First-principles data

Formula, Symmetry, Functional, Remark, Magnetic moment [μB per formula unit]
Fe7Pd, Pmmm, v2-sregTM, another spin order may be lower, 18.55
AlLa3Sn3, C2/m, r2SCAN meta-GGA, -, 0.50
SrCaFe2O6, Pmn21, r2SCAN meta-GGA, -, 0.00
Au2GaLa5, I4/mcm, r2SCAN meta-GGA, -, 0.95